With vdW-DF-cx, we obtain for YCu<sub>2</sub> [Imma] a unit-cell volume (12 atoms) of 207.8 Å³.